DFT results

Compound; Space group; Theory; Energy relative to the zinc blende structure [meV/atom]
NiAs-type MgTe; P63/mmc, no. 194; RPA@r²SCAN; 35.33